Computed values

According to r2SCAN+D3(BJ)-ATM, GaLi2S4Sc (space group I-4) has a unit cell volume of 338.5 Å³, a number of atoms in the cell of 16 and a volume per atom of 21.16 Å³. At the DFT-PBE level, CoCsI3 (space group P63/mmc) shows a volume of the unit cell of 400.4 Å³ and a number of atoms in the cell of 10. At the HSE06+D3 level, MoS4Te2W2 (space group Cm) shows a unit cell volume (Z = 2) of 362.1 Å³. At the DFT (r2SCAN) level, CsNaSr6Nb16O32 (space group Pm) shows a unit cell volume (56 atoms) of 768.3 Å³. At the r2SCAN+SOC level, GeLaZn (space group P63/mmc) shows a cell volume (6 atoms) of 138.8 Å³. At the PET-MAD-S 1.6+D3(BJ) (machine-learned potential) level, At6F3LaY2 (space group Cm) shows a unit cell volume (Z = 2) of 727.9 Å³. At the DFT-PBE level, GePdTi (space group P-62m) shows a volume of the unit cell of 142.7 Å³ and a number of atoms in the cell of 9. At the DFT (r2SCAN) level, InPd3Sn2 (space group Cmcm) shows a unit-cell volume (24 atoms) of 483.4 Å³. According to r2SCAN+U+rVV10, Br3Cl2Co4I3 (space group P2) has a unit cell volume of 372.1 Å³ and a number of formula units Z of 1. At the rVV10 level, AlPSSi (space group P3m1) shows a unit-cell volume of 86.93 Å³ and a number of formula units Z of 1. According to DFT-PBEsol, CsN2Ta (space group I-42d) has a unit-cell volume of 333.8 Å³ and a number of formula units Z of 4. At the SevenNet-l3i5 (machine-learned potential) level, ZnIn2S4 (space group I-4) shows a volume of the unit cell (14 atoms) of 350.1 Å³. According to DFT (r2SCAN), GaAl3As2SbP (space group Pm) has a unit cell volume of 189.5 Å³ and a number of atoms in the cell of 8. According to r2SCAN+U, Cr2F5 (space group Imma) has a conventional cell volume of 434.3 Å³, a number of formula units Z of 4 and a volume per atom of 15.51 Å³. According to DFT (r2SCAN), CaGaNiSi (space group R3m) has a unit cell volume (hexagonal axes) of 220.7 Å³ and a number of formula units Z of 3. According to DFT (r2SCAN), Al2CoGa (space group P63/mmc) has a unit cell volume (Z = 2) of 110.4 Å³ and a volume per atom of 13.80 Å³. According to r2SCAN+rVV10, I4MnSn (space group C2/m) has a volume of the unit cell (Z = 2) of 447.7 Å³. At the rSCAN level, NaSbSe2 (space group R-3m) shows a unit cell volume (hexagonal axes) of 309.8 Å³, a number of atoms in the cell of 12 and a volume per atom of 25.82 Å³. According to DFT (r2SCAN), Mg3Te4Zn (space group P-43m) has a volume of the conventional unit cell of 259.4 Å³, a number of formula units Z of 1 and a volume per atom of 32.43 Å³. According to DFT (r2SCAN), Mg2Pt2Sr (space group I4/mmm) has a volume of the unit cell of 215.8 Å³, a number of atoms in the cell of 10 and a volume per atom of 21.58 Å³. At the revPBE+D3 level, SbF3 (antimony trifluoride) (space group Ama2) shows a volume of the unit cell of 272.6 Å³ and a number of atoms in the cell of 16. At the DFT-PBEsol level, BaO6PbTi2 (space group R3m) shows a cell volume V (hexagonal axes) of 374.7 Å³ and a number of atoms in the cell of 30. According to TM, CoSiTa4 (space group I422) has a cell volume (Z = 2) of 187.1 Å³ and a volume per atom of 15.59 Å³. At the DFT-PBEsol level, GaIn2N6Sc3 (space group Cm) shows a unit cell volume (Z = 2) of 338.0 Å³. At the r2SCAN+rVV10 level, Cr4As2O9 (space group P321) shows a cell volume V (Z = 1) of 177.2 Å³. At the DFT-PBEsol level, rock-salt YN (space group Fm-3m) shows a unit cell volume of 114.4 Å³ and a number of atoms in the cell of 8. According to DFT-PBEsol, NbV5W4 (space group P4/mmm) has a cell volume V of 143.7 Å³ and a number of atoms in the cell of 10. At the hybrid DFT (HSE06) level, Al2CrNb3Si2 (space group P3m1) shows a unit cell volume (Z = 1) of 132.1 Å³ and a volume per atom of 16.52 Å³. According to DFT-PBE, CeFeIrP2 (space group I-4m2) has a volume of the conventional unit cell of 160.2 Å³ and a number of atoms in the cell of 10. According to DFT (r2SCAN), Co2GeSi (space group P21/c) has a conventional cell volume of 193.9 Å³ and a number of atoms in the cell of 16. At the CHGNet 0.3.0 (machine-learned potential) level, monoclinic zirconia (space group P21/c) shows a unit cell volume (12 atoms) of 147.0 Å³. According to DFT-PBEsol, PbSSeSn (space group Cm) has a volume of the conventional unit cell of 207.4 Å³ and a number of formula units Z of 2.